First-principles data

AlCaSiN3 (Cc) was studied in DFT (r2SCAN), where its bulk modulus equals 182 GPa.
NbTi2CN2 (I4/mmm) was studied in DFT (r2SCAN), where its bulk modulus equals 298 GPa.